Computed values

Compound, Space group, Method, Remark, Result
HgMg3Te3Se, Pm, r2SCAN meta-GGA, doubtful, static dielectric constant κ 10
NdCuAl, No. 189, r2SCAN meta-GGA, -, plasma energy ħω_p 2.73 eV; RMS Fermi velocity 2.98 ×10⁵ m/s; figure of merit ρ0λ 22.0 ×10⁻¹⁶ Ω m²; lowest Drude plasma frequency 2.37 eV; ħω_p (max) 3.33 eV; ρλ along the most favorable axis 14.7 ×10⁻¹⁶ Ω m²